{"compound": "trigonal Al3As2Sb", "space_group": "P3m1, No. 156", "method": "PET-OMat-S+D3(BJ) (machine-learned potential)", "lowest optical phonon at the zone centre (negative if imaginary) [cm⁻¹]": 49.65}
{"compound": "tetragonal Sr2Pd4As3Pb", "space_group": "P-4m2, No. 115", "method": "PET-MAD-S 1.6 (machine-learned potential)", "lowest optical phonon at the zone centre (negative if imaginary) [cm⁻¹]": 42.82}